Simulation summary

At the HSE06 with spin–orbit coupling level, hole-type charge carriers in ZnBe$_{3}$Se$_{4}$ (P$\bar{4}$3m) shows an absolute Seebeck coefficient S(T = 300 K) at doping level N = 1e+18 cm⁻³ of 501 uV/K, an absolute Seebeck coefficient S(T = 300 K) at doping level N = 1e+19 cm⁻³ of 306 uV/K, an absolute Seebeck coefficient S(T = 300 K) at doping level N = 1e+20 cm⁻³ of 133 uV/K and an absolute Seebeck coefficient S(T = 300 K) at doping level N = 1e+21 cm⁻³ of 44 uV/K.
According to r2SCAN with spin–orbit coupling, holes in Ba3Ta2O8 (R-3m) (remark: The holes are so heavy that they may hop rather than move in bands, which the calculation assumes) has an absolute Seebeck coefficient S(T = 300 K) at doping level N = 1e+18 cm⁻³ of 791 uV/K, an absolute Seebeck coefficient S(T = 300 K) at doping level N = 1e+19 cm⁻³ of 593 uV/K, an absolute Seebeck coefficient S(T = 300 K) at doping level N = 1e+20 cm⁻³ of 395 uV/K and an absolute Seebeck coefficient S(T = 300 K) at doping level N = 1e+21 cm⁻³ of 198 uV/K.